1. Pb₂PaMoO₆ in C2/m: r²SCAN+U V_zz at the Pb nucleus -4.19 ×10²¹ V/m², quadrupole asymmetry parameter for lead 0.53, V_zz at the Mo nucleus 1.89 ×10²¹ V/m², quadrupole asymmetry parameter for molybdenum 0.96, absolute value of the nuclear quadrupole coupling constant of molybdenum 1.01 MHz, max. NQR freq. (Mo) 0.268 MHz
2. C₈H₁₈N₂NiP₂S₂ in P2₁/c: r²SCAN+rVV10 V_zz at the N nucleus -0.78 ×10²¹ V/m², quadrupole asymmetry parameter for nitrogen 0.32, absolute value of the nuclear quadrupole coupling constant of nitrogen 0.386 MHz, max. NQR freq. (N) 0.320 MHz, V_zz at the Ni nucleus -12.7 ×10²¹ V/m², quadrupole asymmetry parameter for nickel 0.30
3. Ce₆SbS₁₂ in R-3: r²SCAN+rVV10 V_zz at the Sb nucleus 0.72 ×10²¹ V/m², quadrupole asymmetry parameter for antimony 0.06, absolute value of the nuclear quadrupole coupling constant of antimony 9.43 MHz, max. NQR freq. (Sb) 2.83 MHz
4. Zr₅Fe₂Au in I4/mcm: r2SCAN V_zz at the Fe nucleus -3.89 ×10²¹ V/m², quadrupole asymmetry parameter for iron 0.24